Calculated properties

DFT-PBE gives spinel MgSc2Se4 (Fd-3m) a unit cell volume (56 atoms) of 1414 Å³.

DFT-r2SCAN gives Zn24Se6S17 (Pm) a unit cell volume of 954.6 Å³, a number of formula units Z of 1 and a volume per atom of 20.31 Å³.

DFT (LDA) gives NaLiH2 (P4/mmm) a unit cell volume of 42.01 Å³ and a number of formula units Z of 1.

DFT-PBEsol predicts that VTaSi4 (Amm2) has a unit cell volume (Z = 2) of 165.4 Å³ and a volume per atom of 13.78 Å³.

r2SCAN+rVV10 gives Ni7IrTa4Te8 (Cm) a unit cell volume (40 atoms) of 798.8 Å³ and a volume per atom of 19.97 Å³.

PET-OMat-S (machine-learned potential) predicts that AgCuHgGeSe4 (Ama2) has a unit cell volume of 832.3 Å³, a number of atoms in the cell of 32 and a volume per atom of 26.01 Å³.

PBEsol+D3(BJ) predicts that Mg2Y6N (Fm-3m) has a unit cell volume (36 atoms) of 890.3 Å³ and a volume per atom of 24.73 Å³.

DFT-r2SCAN gives RuSi2O6 (P2_1) a unit cell volume (72 atoms) of 883.4 Å³.

DFT-r2SCAN gives KNa2P (Immm) a unit cell volume (Z = 2) of 184.7 Å³ and a volume per atom of 23.09 Å³.

DFT (LDA) gives Sr3CaH8 (I4/mmm) a unit cell volume of 357.9 Å³ and a number of atoms in the cell of 24.

SevenNet-0 (machine-learned potential) gives Fe2Co (Fmmm) a unit cell volume of 132.4 Å³ and a number of atoms in the cell of 12.

DFT-r2SCAN gives HfV2N (P4/nmm) a unit cell volume of 101.9 Å³, a number of atoms in the cell of 8 and a volume per atom of 12.74 Å³.

DFT-r2SCAN gives Zn2CrO4 (P4_122) a unit cell volume of 290.6 Å³, a number of formula units Z of 4 and a volume per atom of 10.38 Å³.

DFT-r2SCAN predicts that AlTaO4 (Cmmm) has a unit cell volume (12 atoms) of 123.8 Å³ and a volume per atom of 10.32 Å³.

DFT-r2SCAN gives Pd2CuZn9 (P-1) a unit cell volume of 166.1 Å³, a number of formula units Z of 1 and a volume per atom of 13.84 Å³.

DFT-PBEsol gives ScAlO3 (R32) a unit cell volume (hexagonal axes, 30 atoms) of 301.3 Å³ and a volume per atom of 10.04 Å³.